First-principles data

compound  space group  functional  lowest photon energy with direct absorption coefficient α_dir ≥ 1 μm⁻¹ [eV]  computed onset–gap separation (E_onset − E_gap) [eV]  lowest photon energy with direct absorption coefficient α_dir ≥ 10 μm⁻¹ [eV]  direct absorption coefficient at 589 nm [per μm]  maximum theoretical PV efficiency for a 0.5-micrometer-thick absorber (direct absorption only) [%]
FrSb(PO₄)₂  No. 147  r²SCAN shifted to the HSE06 gap  5.53  0.33  5.83  0.00  0.0
BaPbZn₂F₈  No. 82  r²SCAN shifted to the HSE06 gap  6.56  0.02  6.76  0.00  0.0
FeSeCl₇  No. 1  r²SCAN+U+rVV10 shifted to the HSE06 gap  3.53  0.08  3.74  0.00  1.2
BaBiO2I  Cmcm  r²SCAN shifted to the HSE06 gap + spin-orbit coupling  3.95  0.26  4.42  0.00  0.1
CaAl₄Si₂O₁₁  No. 9  r²SCAN shifted to the HSE06 gap  7.71  0.35  8.00  0.00  0.0
Eu₇Cl₂F₁₂  No. 174  r²SCAN shifted to the HSE06 gap  3.36  0.37  4.40  0.00  2.1
LiBi(CO3)2  R-3  r²SCAN shifted to the HSE06 gap  5.35  0.18  5.36  0.00  0.0
C₁₂H₂₃N₂P  No. 36  r²SCAN+rVV10 shifted to the HSE06 gap  4.62  0.00  4.69  0.00  0.0
KTl2VF6  P21/c  r²SCAN+U shifted to the HSE06 gap  3.70  0.16  6.94  0.00  0.2
K₃UO₂F₅  No. 88  r²SCAN shifted to the HSE06 gap  6.02  0.85  6.16  0.00  0.0
C₁₄H₈N₆O₄Pb  No. 18  r²SCAN+rVV10 shifted to the HSE06 gap  3.00  0.02  3.50  0.00  4.5
Mg₂ScCr₃S₈  No. 166  r²SCAN shifted to the HSE06 gap  2.91  0.28  3.17  0.00  5.0
CaMnF₆  No. 12  r²SCAN+U shifted to the HSE06 gap  5.70  0.12  6.41  0.00  0.0
NaBaNpCl₆  No. 163  r²SCAN+rVV10 shifted to the HSE06 gap  4.93  1.09  5.20  0.00  0.0
C₂₂H₂₂N₂O₆  No. 2  r²SCAN+rVV10 shifted to the HSE06 gap  4.95  0.16  5.18  0.00  0.0
K₂O₂  No. 64  r²SCAN shifted to the HSE06 gap  4.37  0.25  4.94  0.00  0.0
Na₂LiCuF₆  No. 14  r²SCAN shifted to the HSE06 gap  4.25  0.07  4.84  0.00  0.0
Sr₂CoO₄  No. 14  r²SCAN+U shifted to the HSE06 gap  3.07  0.04  3.21  0.00  3.8
BaLa2Ge2S8  Cc  r²SCAN+rVV10 shifted to the HSE06 gap  3.53  0.12  4.18  0.00  1.2
Rb₂GeOSe₂  No. 12  r²SCAN+rVV10 shifted to the HSE06 gap  3.58  0.27  4.58  0.00  0.9
Cs₂CrH₄F₁₀  No. 14  r²SCAN+U shifted to the HSE06 gap  5.09  1.75  5.30  0.00  0.1
BaAc2ZnO5  I4/mcm  r²SCAN shifted to the HSE06 gap  5.04  0.09  5.74  0.00  0.0
CsTl₂BrF₂  No. 11  r²SCAN+rVV10 shifted to the HSE06 gap  4.26  0.21  4.45  0.00  0.0
Mg₁₄ZnNiO₁₆  No. 47  r²SCAN+U shifted to the HSE06 gap  5.20  0.08  5.67  0.00  0.0